Calculated properties

Al2 N1 P1 (space group Pmn2_1) (biaxial ε_∥ = -1%, (001) plane) was studied in DFT-r2SCAN, where its maximum distance from N to its first-shell neighbors equals 2.008 Å and its strain perpendicular to the (001) plane equals 0.524 %.